DFT results

PBEsol+DMFT run on Pd1 Ta3 (Pm-3n, no. 223) finished: coefficient of the T-linear term in the electronic heat capacity = 7.844 mJ/(mol K²)
PBEsol+DMFT run on MnP-type NiGe finished: coefficient of the T-linear term in the electronic heat capacity = 1.418 mJ/(mol K²)
PBEsol+DMFT run on Fe2 Mn5 (Immm, no. 71) finished: coefficient of the T-linear term in the electronic heat capacity = 50.512 mJ/(mol K²)
PBEsol+DMFT run on Al1 C1 Ti2 (R-3m, no. 166), -0.5% biaxial strain in the (11-20) plane finished: coefficient of the T-linear term in the electronic heat capacity = 3.576 mJ/(mol K²); vs lab value: unstrained Al1 C1 Ti2 (MAX phase, P63/mmc): Sommerfeld coefficient = 4.6 mJ/(mol K²) (low-temperature heat capacity)
PBEsol+DMFT run on C1 Ti6 Zn2 (Fm-3m, no. 225) finished: coefficient of the T-linear term in the electronic heat capacity = 46.188 mJ/(mol K²)
PBEsol+DMFT run on Hf9Ta2NbO3 (P-3m1), -2.25% uniaxial strain along [0001] finished: coefficient of the T-linear term in the electronic heat capacity = 21.03 mJ/(mol K²)
PBEsol+DMFT run on O1 Sc2 Sn2 Ti2 (I4/mmm, no. 139) finished: coefficient of the T-linear term in the electronic heat capacity = 18.074 mJ/(mol K²)
PBEsol+DMFT run on Hf2 Mo3 Ta1 (P4mm, no. 99) finished: coefficient of the T-linear term in the electronic heat capacity = 15.570 mJ/(mol K²)
PBEsol+DMFT run on Ge2 Rh1 Ru1 Sr2 (P-4m2, no. 115) finished: coefficient of the T-linear term in the electronic heat capacity = 8.160 mJ/(mol K²)
PBEsol+DMFT run on Ir1 Ru1 Sc2 (Fm-3m, no. 225), (110) slab, 4.5 Å film finished: coefficient of the T-linear term in the electronic heat capacity = 15.420 mJ/(mol K²)
PBEsol+DMFT run on Co4 Ni1 Pt1 (Pmn2_1, no. 31), 2 + 2 superlattice finished: coefficient of the T-linear term in the electronic heat capacity = 104.10 mJ/(mol K²)
PBEsol+DMFT run on Co4 Nb1 Ti3 (P4/mmm, no. 123) finished: coefficient of the T-linear term in the electronic heat capacity = 27.648 mJ/(mol K²)
PBEsol+DMFT run on C5 Mo3 W2 (P-6m2, no. 187) finished: coefficient of the T-linear term in the electronic heat capacity = 4.71 mJ/(mol K²)
PBEsol+DMFT run on Ru3Ag2NiAl2 (P4/mmm), on the lattice of Ru3Ir2NiAl2 finished: coefficient of the T-linear term in the electronic heat capacity = 34.968 mJ/(mol K²)
PBEsol+DMFT run on S8 Ta1 Ti1 V1 W1 (P2/m, no. 10) finished: coefficient of the T-linear term in the electronic heat capacity = 44.98 mJ/(mol K²)
PBEsol+DMFT run on Nb1 Te4 (P4/mcc, no. 124) finished: coefficient of the T-linear term in the electronic heat capacity = 3.170 mJ/(mol K²)